DFT results

formula; space group; method; lesser of the donor's d share of the valence edge and the acceptor's d share of the conduction edge [%]
CuMnVO₄; Cmcm; r2SCAN+U; 2